DFT results

crystal	space group	system	functional	remark	result	experiment
Cu	Fm-3m	Be substituting for Cu, 6.25% Be	hybrid DFT (HSE06)	-	density of states within about 0.4 eV of the Fermi level 0.235 states/eV per atom	-
At6Cs2GdK	Fm-3m	-	r2SCAN+rVV10	-	field gradient Vzz (Cs) 0.00 ×10²¹ V/m²; field gradient Vzz (K) 0.00 ×10²¹ V/m²; field gradient Vzz (Gd) 0.00 ×10²¹ V/m²; field gradient Vzz (At) 19.8 ×10²¹ V/m²; field gradient's asymmetry (At) 0.00	-
strontium ruthenium nitride (Sr5Ru2N7)	P-1	-	DFT (r2SCAN)	-	gap slope with pressure 0.4 meV/GPa; theoretical gap slope with log volume -0.03 eV; theoretical least direct gap slope with log volume 0.04 eV; log moment slope with log volume 0.55; hydrostatic bulk modulus 74.1 GPa	-
CaY2Zn2 intermetallic	P4/mbm	-	DFT (r2SCAN)	-	states at the Fermi level 0.84 per eV per atom	-
BaSr3Pd4Ag2 intermetallic	C2	-	vdW-DF-cx	doubtful: it includes the strain energy of another functional's geometry	energy of mixing from Sr2Pd2Ag and Ba2Pd2Ag in the Immm structure 2.337 meV/atom	-
As4GeS8	F-43m	-	r2SCAN+rVV10	-	energy above hull 78 meV/atom; cohesive energy 3.29 eV/atom; density 3.60 g/cm³	-
sodium protactinium titanium selenide (Na3Pa2TiSe6)	C2/m	-	DFT (r2SCAN)	-	magnetic moment 0.00 μB/atom	-
Ba3O5Si	I4/mcm	(101) surface plane, terminated by a half layer of O, with O and Ba beneath	DFT (r2SCAN)	-	surface energy 0.79 J/m2	-
L12 TiCo3	Pm-3m	-3.6% biaxial strain in the (111) plane	MEAM (force field)	-	lowest optical phonon at the zone centre (negative if imaginary) 167.5 cm⁻¹	-
AlBr2Cl	Amm2	-	r2SCAN with spin–orbit coupling	-	r2SCAN gap with the coupling 3.65 eV	-
Be2N3P	Cmc2_1	-	rMS-RPBEl	-	electron effective mass 0.57 m_e	-
Ga4N3P	P3m1	-	hybrid DFT (HSE06)	-	lowest optical phonon at the zone centre (negative if imaginary) 74.74 cm⁻¹	-
barium nickel fluoride (BaNiF6)	R-3m	-	r2SCAN+U	-	formation energy -2.66 eV/atom	-
AlAsGa5N5	P3	neutral Ga vacancy defect (site 3 of 3), 36-atom cell	hybrid DFT (HSE06)	-	theoretical widest gap near the Fermi level 1.445 eV; theoretical gap between filled and empty levels 0.204 eV; net spin moment of the cell 3 μB; largest spin moment on one atom 0.585 μB	-
MgY2Ag intermetallic	P4/mmm	-	PET-MAD-S 1.6 (machine-learned potential)	-	lowest optical phonon at the zone centre (negative if imaginary) 90.15 cm⁻¹	-
F2Li5PSe4	Amm2	-	r2SCAN shifted to the HSE06 gap	-	theoretical onset above band gap 0.55 eV; onset of direct absorption at 10 per μm 3.41 eV; direct absorption at 589 nm 0.00 per μm; efficiency of an ideal solar cell 0.5 μm thick by direct absorption 7.4 %	-
potassium beryllium oxide (K2BeO2)	I4/mmm	-	DFT (r2SCAN)	-	lowest optical phonon at the zone centre (negative if imaginary) 81.31 cm⁻¹; mean lattice thermal conductivity at 300 K 4.068 W/(m K); lattice thermal conductivity across the c axis at 300 K 4.487 W/(m K); lattice thermal conductivity along the c axis at 300 K 3.231 W/(m K); mean lattice thermal conductivity at 300 K with a single isotope of each element 4.093 W/(m K)	-
La2Pt9Al16 intermetallic	Immm	-	DFT (r2SCAN)	-	interband ε2 (0.5 eV) 62; interband ε2 (0.75 eV) 42; interband ε2 (1 eV) 33; interband ε2 (1.25 eV) 23; interband ε2 (1.5 eV) 19; interband ε2 (2 eV) 16	-
LuPb intermetallic	Cmcm	-	DFT (r2SCAN)	-	density 11.58 g/cm³; mean distance to the nearest neighbour 3.068 Å; lattice constant a 4.368 Å; lattice constant b 11.46 Å; lattice constant c 4.381 Å; mean distance from the Lu site to its 9 nearest neighbours 3.291 Å	-
C15 Ir2Y	-	-	hybrid DFT (HSE06)	-	density of states within about 0.2 eV of the Fermi level 0.438 states/eV per atom	-
AgAsS2	Cc	-	DFT (r2SCAN)	-	energy above hull 27 meV/atom; cohesive energy 3.06 eV/atom; density 4.80 g/cm³	AgAsS2 (smithite, C2/c): density 4.88 g/cm³
indium aluminum nitride (In2AlN3)	Cmc2_1	O at the N position, site 8b at 0.15 0.18 0.6, in equilibrium with the phases into which the crystal would decompose	r2SCAN with HSE06 band edges	further charges may be stable	formation energy with Fermi level at valence band top (charge +1) -1.47 eV	-
lanthanum palladium gallium germanide (LaPd2GaGe)	P4/nmm	-	DFT (r2SCAN)	-	electrons per atom (filled shells, Ga 4s) 1.1; band centre from the Fermi level (filled shells, Ga 4s) -6.39 eV; electrons per atom (filled shells, Ga 4p) 2.1; band centre from the Fermi level (filled shells, Ga 4p) -2.68 eV; electrons per atom (filled shells, Ge 4s) 1.4; band centre from the Fermi level (filled shells, Ge 4s) -8.89 eV	-
D019 WCo3	P63/mmc	-	DFT (r2SCAN)	-	share of the positive part of the expansion at 300 K that modes with a negative Grüneisen parameter cancel, by r2SCAN 0.00 %; mean linear thermal expansion at 300 K in the full quasi-harmonic approximation by r2SCAN 9.1 10⁻⁶/K; thermal stress on silicon for each kelvin (from the expansion by r2SCAN) 2.88 MPa/K	-
double perovskite CrNbO6Sr2	-	-	hybrid DFT (HSE06)	-	sizes of the largest moments within atomic spheres (Cr) 2.39 μB	-
CaCu3Al2 intermetallic	Cmcm	-	DFT (r2SCAN)	-	colour CIELAB (L*) 82; colour CIELAB (a*) 1; colour CIELAB (b*) 6; colour CIELAB (C*) 6	-
ScPd8Bi2 intermetallic	Immm	-	DFT (r2SCAN)	-	electrons per atom (filled shells, Sc 3d) 1.6; band centre from the Fermi level (filled shells, Sc 3d) -2.85 eV; electrons per atom (filled shells, Pd 4d) 9.4; band centre from the Fermi level (filled shells, Pd 4d) -2.91 eV; electrons per atom (filled shells, Bi 6s) 1.7; band centre from the Fermi level (filled shells, Bi 6s) -11.47 eV	-
As2CuLaNaNi	P-6m2	-1.6% biaxial strain in the (0001) plane	PBEsol+DMFT	-	largest lasting moment of a d shell in the paramagnet 0.129 μB; largest instantaneous moment of a d shell 1.007 μB; mass enhancement of the quasiparticles 1.269	-
Mg2PtGa3 intermetallic	P6_3/mmc	-	DFT (r2SCAN)	-	interband ε2 (3 eV) 17; interband ε2 (5 eV) 7.0	-
Ag9Zn2In intermetallic	P4/mmm	-	DFT (r2SCAN)	-	absorption of a small sphere in water (400 to 700 nm) 26 μm²/μm³; absorption of a small sphere in water (700 to 1350 nm) 1.3 μm²/μm³	-
Pb2O(CO3)	P212121	-	r2SCAN shifted to the HSE06 gap with spin–orbit coupling	-	refractive index at 589 nm (along a) 2.19; refractive index at 589 nm (along b) 2.03; refractive index at 589 nm (along c) 2.18	-
C25H27N3O4	P1	-	r2SCAN+rVV10	-	volume 9.2 Å³/atom	-